We ran r²SCAN with independent particles and HSE06's gap, at 589 nm on Si3F10 (space group P2_1, #4) and found that its birefringence at 589 nm (if below the direct band gap) is 0.025 and its real part of the refractive index at 589 nm (provided the direct gap exceeds the photon energy) is 1.30.
When MgFe2RuC (space group P4/mmm, #123) is calculated with DFT-r2SCAN, the volume-normalised absorption cross-section of a small spherical particle in water over 400–700 nm is 14 μm²/μm³ and the volume-normalised absorption cross-section of a small spherical particle in water over 700–1350 nm is 6.0 μm²/μm³.
We ran PBE0 on an O vacancy complexed with a Ga-for-Sn substitution in cassiterite (SnO2) and found that its trap level Et − Ev (+1/+2) is 0.49 eV.
When the (111) surface of Mn3GeC (space group Pm-3m) (ending in C over Mn3Ge) is calculated with DFT-r2SCAN, the workfunction is 4.9 eV.
When Bi3Sb2Te2 (space group C2/m, #12) is calculated with r²SCAN+rVV10, the N(EF) is 0.25 per eV per atom.
When Pb2InGaS5 (space group Cmc2_1, #36) is calculated with DFT-r2SCAN, the per-atom electron population of the occupied Pb(6s) states is 1.9, the normalized first moment of the occupied Pb 6s projected density of states about the VBM is -6.93 eV, the per-atom electron population of the occupied Pb(6p) states is 1.5, the per-atom electron population of the occupied In(5s) states is 0.9, the normalized first moment of the occupied In 5s projected density of states about the VBM is -6.05 eV and the per-atom electron population of the occupied In(5p) states is 1.5.
We ran DFT-PBEsol on Y4SnWS2 (space group P2/m, #10) (remark: doubtful: it relaxed to a cell whose proportions differ from the given one's by over 8%) and found that its near-Fermi-level density of states (DOS, window half-width ≈ 0.2 eV) is 0.659 states/eV per atom, its G_Hill is 33.93 GPa, its aggregate Young's modulus Y (VRH) is 89.85 GPa, its Poisson's ratio (Hill) is 0.324, its longitudinal wave velocity of the polycrystalline aggregate is 4.445 km/s and its transverse elastic wave velocity in the polycrystal is 2.268 km/s.
We ran SevenNet-l3i5 (machine-learned potential) on B2 VRu (space group Pm-3m) (+3% biaxial strain in the (110) plane) and found that its strain energy Es is 15.30 meV per atom and its average of the two in-plane principal stresses (tension taken as positive) is 5.892 GPa.
When Ta5Co (space group Cmmm, #65) is calculated with DFT-r2SCAN, the interband ε2 at 0.5 eV is 93, the interband ε2 at 0.75 eV is 55, the interband ε2 at 1 eV is 42, the interband ε2 at 1.25 eV is 32, the interband ε2 at 1.5 eV is 28 and the interband ε2 at 2 eV is 21.
When LaPu2I6 (space group C2/m) is calculated with r²SCAN+rVV10, the average partial charge on lanthanum by Bader partitioning is 1.63 e, the average partial charge on plutonium by Bader partitioning is 1.24 e and the average partial charge on iodine by Bader partitioning is -0.68 e.
We ran r²SCAN+rVV10 with HSE06 band edges on a cubic beryllium selenide (110)/hexagonal molybdenum diselenide (0001) junction and found that its ΔEv (BeSe relative to MoSe2) is -1.09 eV and its ΔEc (BeSe relative to MoSe2) is 0.846 eV.
When ZrVW (space group Imma, #74) (+1.2% uniaxial strain along [001]) is calculated with DFT-r2SCAN, the unit cell dimension a is 5.260 Å, the length of lattice vector b is 5.299 Å, the cell parameter along the c axis is 7.548 Å, the D_calc is 10.29 g/cm³, the average nearest-neighbor distance is 2.790 Å and the minimum first-shell distance around V is 2.649 Å.
We ran r²SCAN+U on LiCuPtO4 (space group Imma, #74) and found that its abs(m_spin) on Cu (SOC) is 0.48 μ_B, its abs(m_spin) on Pt (SOC) is 0.18 μ_B and its net spin moment with SOC is 0.07 μB per formula unit.
When LaZnHfAs3 (space group P2_1/m, #11) is calculated with DFT-r2SCAN, the unit cell dimension a is 8.062 Å, the length of lattice vector b is 3.969 Å, the cell parameter along the c axis is 8.930 Å, the D_calc is 7.321 g/cm³, the average nearest-neighbor distance is 2.641 Å and the angle β between the conventional lattice vectors a and c is 105.3 °.
When NaTl2InCl6 (space group P2_1/c, #14) is calculated with r²SCAN+rVV10, the V/N is 27 Å3/atom.
We ran DFT-r2SCAN on Ta2MnAl3 (space group P6_3/mmc, #194) and found that its Drude plasma frequency is 2.23 eV, its RMS Fermi velocity is 2.52 ×10⁵ m/s, its bulk resistivity × electron mean free path is 26.8 ×10⁻¹⁶ Ω m², its minimum unscreened plasma frequency is 2.04 eV, its Drude plasma energy (maximum over directions) is 2.57 eV and its ρλ product along the best axis is 20.9 ×10⁻¹⁶ Ω m².
When NiGa2O4 (space group Imma) is calculated with r²SCAN+U (remark: has imaginary modes; without LO-TO splitting), the ω_max(Γ) is 709 cm-1.
We ran DFT-r2SCAN on Fe2Ni2Ir (space group C2/m, #12) and found that its shortest Fe–Ni bond length is 2.51 Å and its shortest Fe–Ir bond length is 2.55 Å.
We ran r²SCAN+rVV10 on K3Sb2Cl9 (space group P-3m1) and found that its E_above_hull is 55 meV per atom, its cohesive energy Ec is 3.03 eV atom⁻¹, its D_calc is 2.68 g/cm³ and its heat of formation with spin-orbit effects included is -1.585 eV atom⁻¹.
When MgV6O5F19 (space group P1, #1) is calculated with r²SCAN+U+rVV10, the electron effective mass along [1−10] is 5.1 m0.
We ran r²SCAN with HSE06 band edges on a F-for-O substitution in beta-CaB4O7 (site 2a at 0 0.78 0.6, in the growth that favours it most) (remark: further charges may be stable) and found that its ΔHf (EF = E_VBM + Eg/2) is 1.40 eV.
We ran DFT-HSE06 on HgFe2Cl8 (space group C2/m, #12) and found that its calculated smallest direct band-gap energy Eg,dir is 3.23 eV and its calculated Eg^SOC is 3.21 eV.
When C5H4CdN10 (space group P-1, #2) is calculated with r²SCAN+rVV10, the per-atom electron population of the occupied H(1s) states is 0.6 and the normalized first moment of the occupied H 1s projected density of states about the VBM is -6.49 eV.
When Ag4CuNCl2 (space group Immm, #71) is calculated with DFT-r2SCAN (remark: without LO-TO splitting), the ω_max(Γ) is 802 cm-1.
We ran strained cells' levels (r²SCAN, without spin-orbit coupling) on Ba3CaTe2S3 (space group P6_3/m, #176) (temperature: 600, bands: hse06, carriers: electrons, doping: 19) and found that its deformation potential Ξ of the conduction band is 2.4 eV.
When MgRh3Ge7 (space group R-3c, #167) is calculated with DFT-r2SCAN, the average atomic basin volume of magnesium from Bader analysis is 6.8 Å^3, the average atomic basin volume of rhodium from Bader analysis is 19.8 Å^3 and the average atomic basin volume of germanium from Bader analysis is 16.5 Å^3.
We ran DFT-r2SCAN on the (10-10) facet of wurtzite MnSe and found that its γ_surf is 0.5 J/m².
We ran r²SCAN+U on FeZrF6 (space group P-1, #2) (at 300 K) and found that its volumetric specific heat at constant volume is 2.29 MJ/(m³ K).
When Nd3Tl (space group Pm-3m, #221) is calculated with DFT-r2SCAN, the average partial charge on neodymium by Bader partitioning is 0.63 e and the average partial charge on thallium by Bader partitioning is -1.90 e.
We ran r²SCAN+rVV10 and r²SCAN on SnBr2 (space group Pnma, #62) and found that its wavenumber of the most intense infrared band is 50 cm-1, its integrated IR intensity (strongest peak) is 244 km/mol, its total IR intensity is 571 km/mol and its highest LO frequency of the IR-active modes is 185 cm-1.
When a dilute N-for-Se substitution in Zr3Se (space group Pnma, #62) is calculated with DFT-r2SCAN, the E_sol at the solubility limit is 2.52 eV and the solute misfit volume is -6.5 Å³ per solute atom.
We ran DFT-r2SCAN on SrMgAl (space group Imm2, #44) and found that its (ρλ)_max (worst transport axis) is 35.7 ×10⁻¹⁶ Ω m² and its spin polarization of the current is 15 %.